MgPbSe2Sn3Te3 (Amm2) by PET-OMat-S (machine-learned potential) => volume of the conventional unit cell 1224 Å³, number of atoms in the cell 40